Simulation summary

Calculations on tetragonal HfNbN₂ (P4/mmm) with PBEsol yield a unit-cell volume of 43.62 Å³, a number of atoms in the cell of 4 and a volume per atom of 10.91 Å³.
Calculations on rock-salt KBr (Fm-3m) with PBEsol yield a unit-cell volume (Z = 4) of 278.1 Å³.
With SevenNet-0 (machine-learned potential), we obtain for tetragonal Au₄Sn₂BiSb (I4̄m2) a unit-cell volume (16 atoms) of 400.1 Å³.
With BLYP, we obtain for szomolnokite (FeSO₄·H₂O) (C2/c) a unit-cell volume (Z = 4) of 399.6 Å³.
With SevenNet-l3i5 (machine-learned potential), we obtain for TiTaC (I41md) a unit-cell volume (Z = 8) of 328.3 Å³.
With HSE06, we obtain for trigonal Li₃Lu(BO₃)₂ (P3̄) a unit-cell volume of 121.1 Å³ and a number of atoms in the cell of 12.
Calculations on spinel magnesium indium sulfide with r2SCAN yield a unit-cell volume (56 atoms) of 1261 Å³ and a volume per atom of 22.51 Å³.
With PBEsol, we obtain for trigonal potassium hexafluorostannate (P3̄1m) a unit-cell volume (Z = 1) of 160.1 Å³ and a volume per atom of 17.79 Å³.
Calculations on orthorhombic DyMg₇ (Cmcm) with r2SCAN yield a unit-cell volume of 768.3 Å³, a number of formula units Z of 4 and a volume per atom of 24.01 Å³.
Calculations on monoclinic SrY₂F₈ (C2/m) with r2SCAN yield a unit-cell volume (Z = 2) of 290.1 Å³ and a volume per atom of 13.19 Å³.
With MACE-MPA-0 (machine-learned potential), we obtain for cubic Sn₄Te₃Se (Pm3̄m) a unit-cell volume of 252.1 Å³ and a number of formula units Z of 1.
Calculations on cubic IrRhZnGa (F4̄3m) with PET-OMAD-S (machine-learned potential) yield a unit-cell volume (Z = 4) of 213.5 Å³ and a volume per atom of 13.34 Å³.
With EAM (force field), we obtain for Co4Ni5 (I4/mmm) a unit-cell volume of 198.2 Å³ and a number of formula units Z of 2.
With r2SCAN, we obtain for cubic AlLaO₃ a unit-cell volume of 54.31 Å³ and a number of atoms in the cell of 5.
With RPBE, we obtain for InB2N3 (Cm) a unit-cell volume (12 atoms) of 135.7 Å³ and a volume per atom of 11.31 Å³.
Calculations on Co (Fd-3m) with LDA yield a unit-cell volume of 251.8 Å³ and a number of atoms in the cell of 24.
With LDA, we obtain for cubic NbNiCd (F4̄3m) a unit-cell volume of 200.1 Å³ and a number of atoms in the cell of 12.
With rev-vdW-DF2, we obtain for C3Se8 (P-1) a unit-cell volume of 509.5 Å³ and a number of formula units Z of 2.
With r2SCAN, we obtain for tetragonal CrFe₅Cu₂ (I4/mmm) (remark: doubtful) a unit-cell volume (Z = 2) of 192.5 Å³.
Calculations on chalcopyrite AgAlS2 (I-42d) with PBE yield a unit-cell volume (Z = 4) of 346.8 Å³.
With PET-OMat-S+D3(BJ) (machine-learned potential), we obtain for Ga5PSb4 (I-4) a unit-cell volume of 536.1 Å³ and a number of formula units Z of 2.
Calculations on rhombohedral Sn₃ZnSeTe₃ (R3m) with PET-MAD-S 1.6 (machine-learned potential) yield a unit-cell volume (hexagonal axes) of 932.8 Å³ and a number of atoms in the cell of 24.
Calculations on Zr4Ni4TlPb3 (P-43m) with PBEsol yield a unit-cell volume (12 atoms) of 232.8 Å³.
With r2SCAN, we obtain for chalcopyrite CuGaS2 (I-42d) a unit-cell volume of 297.4 Å³ and a number of atoms in the cell of 16.
Calculations on RuSi (Immm) with r2SCAN yield a unit-cell volume of 106.3 Å³, a number of atoms in the cell of 8 and a volume per atom of 13.28 Å³.
With PBEsol+SOC, we obtain for delta-TiH2 (Fm-3m) a unit-cell volume of 83.79 Å³ and a number of formula units Z of 4.
With r2SCAN, we obtain for orthorhombic SrAlP (Pnma) a unit-cell volume (Z = 4) of 295.6 Å³.
Calculations on cubic rubidium lead bromide (Pm3̄m) with MACE-MPA-0 (machine-learned potential) yield a unit-cell volume (5 atoms) of 215.3 Å³.
Calculations on Li3Ga (Fm-3m) with LDA (remark: doubtful) yield a unit-cell volume of 233.5 Å³ and a number of formula units Z of 4.
With PBEsol, we obtain for monoclinic Ca₂VAsO₇ (Cm) a unit-cell volume of 317.7 Å³ and a number of atoms in the cell of 22.
Calculations on orthorhombic VW₁₂Mo₁₁O₄₈ (Cmmm) with r2SCAN+U yield a unit-cell volume of 1685 Å³ and a number of formula units Z of 2.
With r2SCAN+rVV10, we obtain for rhombohedral LiPbF₃ (R3c) a unit-cell volume (hexagonal axes, Z = 6) of 356.4 Å³.